First-principles data

LDA predicts that NbAs2 [C2/m] (starting from the C2 structure) (remark: doubtful: it includes the strain energy of another functional's geometry) has an energy per atom referenced to the C2/m structure of -0.07 meV per atom.
PBEsol gives MgZnO2 [R-3m] an energy per atom referenced to the C2/m structure of -0.14 meV per atom.